Computed values

We ran MACE-MPA-0 (machine-learned potential) on V3MoAl2N2 in P3m1 and found that its shear modulus (Hill average) is 94.06 GPa, its Young's modulus (Hill average) is 245.7 GPa, its elastic constant C11 is 312.7 GPa, its elastic constant C12 is 124.0 GPa, its elastic constant C13 is 174.2 GPa and its elastic constant C33 is 348.0 GPa.

We ran PET-OMAD-S (machine-learned potential) on copper indium gallium oxide (Cu3In2GaO6) in No. 12 and found that its shear modulus (Hill average) is 45.56 GPa, its Young's modulus (Hill average) is 123.4 GPa, its highest zone-centre vibration of the computed cell is 668.0 cm⁻¹, its energy of mixing from CuGaO2 and CuInO2 in the R-3m structure is 11.51 meV/atom, its Poisson's ratio (Hill average) is 0.355 and its longitudinal speed of sound in a polycrystal is 5.623 km/s.

When ordered Mg1.5Cd0.5NiTe3 in No. 6 is calculated with SevenNet-l3i5 (machine-learned potential), the shear modulus (Hill average) is 11.75 GPa, the Young's modulus (Hill average) is 31.90 GPa, the Poisson's ratio (Hill average) is 0.357, the longitudinal speed of sound in a polycrystal is 3.279 km/s, the transverse speed of sound in a polycrystal is 1.544 km/s and the elastic Debye temperature is 166.5 K.

We ran EAM (force field) on intermetallic Ag2CuAl in No. 119 and found that its shear modulus (Hill average) is 37.75 GPa, its Young's modulus (Hill average) is 102.8 GPa, its elastic constant C11 is 151.9 GPa, its elastic constant C12 is 111.9 GPa, its elastic constant C13 is 107.1 GPa and its elastic constant C33 is 154.3 GPa.

We ran MACE-MPA-0 (machine-learned potential) on gadolinium gallium oxide (GdGa3O6) in No. 12 and found that its shear modulus (Hill average) is 54.84 GPa, its Young's modulus (Hill average) is 142.0 GPa, its Poisson's ratio (Hill average) is 0.295, its longitudinal speed of sound in a polycrystal is 5.619 km/s, its transverse speed of sound in a polycrystal is 3.030 km/s and its elastic Debye temperature is 429.9 K.

When rubidium platinum silicide (Rb2PtSi2) in No. 164 is calculated with GGA-PBEsol, the shear modulus (Hill average) is 8.73 GPa, the Young's modulus (Hill average) is 23.25 GPa, the elastic constant C11 is 18.55 GPa, the elastic constant C12 is 12.29 GPa, the elastic constant C13 is 2.14 GPa and the elastic constant C33 is 213.3 GPa.

When ordered Cs0.5K0.5F in No. 123 is calculated with GGA-PBEsol, the shear modulus (Hill average) is 13.13 GPa, the Young's modulus (Hill average) is 34.13 GPa, the highest zone-centre vibration of the computed cell is 205.1 cm⁻¹, the Poisson's ratio (Hill average) is 0.299, the longitudinal speed of sound in a polycrystal is 3.498 km/s and the transverse speed of sound in a polycrystal is 1.871 km/s.

When SnSi3CGe3 in No. 25 is calculated with GFN1-xTB (tight binding), the shear modulus (Hill average) is 36.19 GPa and the Young's modulus (Hill average) is 95.47 GPa.

We ran PET-OMAD-S (machine-learned potential) on rutile-type osmium dioxide (P = 2.5 GPa) and found that its shear modulus (Hill average) is 80.26 GPa, its Young's modulus (Hill average) is 221.0 GPa, its elastic constant C11 is 315.5 GPa, its elastic constant C12 is 293.4 GPa, its elastic constant C13 is 225.3 GPa and its elastic constant C33 is 636.9 GPa.

When intermetallic CaSn in No. 63 is calculated with PET-OMAD-S (machine-learned potential), the shear modulus (Hill average) is 22.30 GPa, the Young's modulus (Hill average) is 56.07 GPa, the Poisson's ratio (Hill average) is 0.257, the longitudinal speed of sound in a polycrystal is 3.893 km/s, the transverse speed of sound in a polycrystal is 2.226 km/s and the elastic Debye temperature is 238.9 K.

We ran PET-OMAD-S (machine-learned potential) on ordered Hg0.5Mg0.5S in No. 160 and found that its shear modulus (Hill average) is 15.28 GPa, its Young's modulus (Hill average) is 42.08 GPa, its elastic constant C11 is 84.01 GPa, its elastic constant C12 is 48.48 GPa, its elastic constant C13 is 41.17 GPa and its elastic constant C33 is 82.93 GPa.

We ran GGA-PBEsol on rock-salt BaSe in Fm-3m and found that its shear modulus (Hill average) is 22.82 GPa, its Young's modulus (Hill average) is 57.62 GPa, its elastic constant C11 is 93.92 GPa, its elastic constant C12 is 13.74 GPa, its elastic constant C44 is 15.36 GPa and its highest zone-centre vibration of the computed cell is 118.4 cm⁻¹.